DFT results

At the DFT (r2SCAN) level, orthorhombic InIrZn (No. 47) shows a quadrupole coupling size (In) of 650 MHz and a highest NQR line (In) of 106 MHz.
According to r²SCAN+rVV10, trigonal EuSr₂Te₃ (No. 164) has a magnetisation of 0.37 T.